DFT results

| compound | symmetry | functional | result |
|---|---|---|---|
| tetragonal WOF$_4$ | I4, #79 | vdW-DF2 | cell volume 172.3 Å³; number of formula units Z 2 |
| tetragonal BaYMn$_2$O$_6$ | P4/mmm, #123 | PBEsol+U | cell volume V 111.9 Å³; number of atoms in the cell 10; volume per atom 11.19 Å³ |
| monoclinic C$_5$H$_8$F$_4$N$_2$O | C2/c, #15 | PET-OMat-S+D3(BJ) (machine-learned potential) | unit cell volume (80 atoms) 732.4 Å³ |
| tetragonal Mn$_4$Al$_4$Si$_3$Ge | I4mm, #107 | DFT-r2SCAN | volume of the unit cell 339.8 Å³; number of atoms in the cell 24 |